Compound & Space group & Functional & Result \\
\hline
C4 Te6 & P2₁/c, #14 & rVV10 & unit cell volume (Z = 2) 550.0 Å³; volume per atom 27.50 Å³ \\
Ca1 Cu2 Ge2 Sc1 & P3̄m1, #164 & r2SCAN meta-GGA & unit cell volume 109.1 Å³; number of formula units Z 1; volume per atom 18.19 Å³ \\
Na1 Ni1 O4 Ti1 & P2₁/m, #11 & r2SCAN meta-GGA & unit cell volume 164.2 Å³; number of atoms in the cell 14 \\
As4 Si3 & I4̄3d, #220 & PET-OMAD-S (machine-learned potential) & unit cell volume (28 atoms) 567.9 Å³; volume per atom 20.28 Å³ \\